DFT results

Crystal & Space group & Case & Functional & Result \\
\hline
Im-3m Ta(110) on F-43m AlAs(110) & - & - & r²SCAN+rVV10 & shortest distance across 2.61 Å; interface dipole 0.483 eV \\
cubic TiAu$_2$Zn & Fm$\bar{3}$m & - & DFT (r2SCAN) & permittivity at 633 nm (ε1) 1.4; permittivity at 633 nm (ε2) 11 \\
tetragonal Ca$_4$Au$_3$Pb & P4/mmm & - & DFT (PBEsol) & shear modulus 24 GPa; Young's modulus 62 GPa \\
tetragonal IrGa$_3$ & P4$_2$/mnm & n-type conduction & HSE06+SOC & Seebeck coefficient at 600 K (doping 1e+18 per cm³) 28 μV/K; Seebeck coefficient at 600 K (doping 1e+19 per cm³) 14 μV/K; Seebeck coefficient at 600 K (doping 1e+20 per cm³) -73 μV/K \\
Y3Ru2Rh & P4/mmm & - & DFT (r2SCAN) & states at the Fermi level 0.50 per eV per atom \\
monoclinic Hf$_3$VMoC$_5$ & Cm & - & hybrid DFT (HSE06) & energy of formation -0.64 eV per atom \\
triclinic C$_{15}$H$_{26}$O$_3$S & P1 & - & r²SCAN+rVV10 & nearest neighbours (H–O) 0.97 Å; nearest neighbours (C–H) 1.09 Å; nearest neighbours (C–O) 1.43 Å; nearest neighbours (O–S) 1.52 Å \\
orthorhombic HfTi$_2$O & Cmmm & (0 2 1) facet, outermost layer Ti, subsurface HfO & DFT (r2SCAN) & tensile surface stress averaged over directions 1.9 N/m \\